Calculated properties

PtAu2Cu4 [I4/mmm] by vdW-DF-cx => unit-cell volume (Z = 2) 212.2 Å³